Simulation summary

Compound, Symmetry, Functional, N(EF) [per eV per atom]
MgNi3, R-3m, DFT-r2SCAN, 0.76
PdAg2Ga8, C2/m, DFT-r2SCAN, 0.33
orthorhombic FeRhPt3, "Cmcm, no. 63", DFT-r2SCAN, 0.68
tetragonal V4Cr3Rh, "P4/mmm, no. 123", DFT-r2SCAN, 0.43
orthorhombic PdAu5Zn6, "Cmmm, no. 65", DFT-r2SCAN, 0.25
cubic Lu2Ta2O7, "Fd-3m, no. 227", DFT-r2SCAN, 0.090
monoclinic Y4Sb2AsTe, "P2/m, no. 10", r²SCAN+rVV10, 0.23
orthorhombic MgNiAs, "Pnma, no. 62", DFT-r2SCAN, 0.46